CsPbBr3 (P4/mbm) by HSEsol => unit cell volume (10 atoms) 391.7 Å³
Pt2 Ta1 (I4/mmm) by LDA => unit cell volume (Z = 2) 94.36 Å³, volume per atom 15.73 Å³